[hybrid DFT (HSE06)] Br4In2V in Pbam: largest unsigned sphere-projected magnetic moment among vanadium sites = 2.58 Bohr magnetons
[DFT (PBEsol)] CsF6HfTl in P312: ε∞ (isotropic average) = 2.195, mean long-wavelength refractive index = 1.481, extraordinary minus ordinary refractive index = -0.088
[DFT (r2SCAN)] Pt3Zn2 in P4/mmm: abs. cross section per particle volume (small sphere in water, 400–700 nm) = 19 μm²/μm³, abs. cross section per particle volume (small sphere in water, 700–1350 nm) = 4.7 μm²/μm³
[hybrid DFT (HSE06)] AlGaP2Se4Te4 in P1, ε_[100] = -0.5%, uniaxial: conduction-band effective mass = 0.60 m_0
[r2SCAN+rVV10 with HSE06 band edges] rock-salt BaTe in Fm-3m, Sm on Ba's site, in the growth that favours it most: defect formation energy of the +1 charge state for EF at the valence band edge = -1.68 eV, defect formation energy of the 0 charge state for EF at the valence band edge = 0.58 eV
[r2SCAN with HSE06 band edges] B4C (tetraboron carbide) in Cm, Cl dopant on a C site, Wyckoff site 2a, x = 0.57, y = 0, z = 0.92 (remark: further charges may be stable): ZPL for capture of a valence-band hole (initial charge state 0) = 2.21 eV, relaxation energy for hole capture in charge state 0 = 0.27 eV, mean phonon energy ħω for hole capture at q = 0 = 76 meV, classical energy barrier for hole capture by multiphonon emission at charge 0 = 3.56 eV, luminescence peak if a centre of charge 0 captures a hole radiatively = 1.94 eV, PL FWHM (300 K, hole capture, initial charge 0) = 0.35 eV
[BEEF-vdW] Co3Ge8Ni in C2 (remark: doubtful: it includes the strain energy of another functional's geometry): ΔEf = -0.1 eV per atom
[DFT (r2SCAN)] Ta3SiC2 in P63/mmc, (10-11) surface, ending in Ta over C, Si (out of SiC), 2 Ta (out of 3 Ta), Ta, C (out of SiC) and C: WF = 3.8 eV
[DFT (r2SCAN)] CaPtIn3 in I4mm: mean net atomic charge of Ca from Bader analysis = 1.45 e, mean net atomic charge of Pt from Bader analysis = -1.50 e, mean net atomic charge of In from Bader analysis = 0.02 e
[r2SCAN+rVV10] AlAs2Cs2Rb in Ibam: C11 = 28.8 GPa, C12 = 9.1 GPa, C13 = 5.2 GPa, C22 = 32.4 GPa, C23 = 11.8 GPa, C33 = 51.2 GPa
[DFT (r2SCAN)] SrCa2SbN in P4/mmm: F_vib(50 K) = 33 meV atom⁻¹, F_vib(100 K) = 29 meV atom⁻¹, F_vib(200 K) = 10 meV atom⁻¹, F_vib(298 K) = -20 meV atom⁻¹, F_vib(600 K) = -153 meV atom⁻¹, F_vib(1000 K) = -390 meV atom⁻¹
[DFT (r2SCAN)] CCaCo in P2_1/c: bulk modulus B = 109 GPa